Computed values

Hf2Si3C5 (I-4m2)
functional: MACE-MPA-0 (machine-learned potential)
formation energy: -0.1 eV atom⁻¹

ZrPtSi (Pnma)
functional: r2SCAN meta-GGA
formation energy: -1.2 eV atom⁻¹

AgBF4 (Cmcm)
functional: r2SCAN meta-GGA
formation energy: -2.5 eV atom⁻¹

orthorhombic magnesium aluminate (MgAl2O4) (Imma)
functional: r2SCAN meta-GGA
formation energy: -3.2 eV atom⁻¹
measured: MgAl2O4 (Fd-3m): formation enthalpy -3.4146 eV/atom (298 K)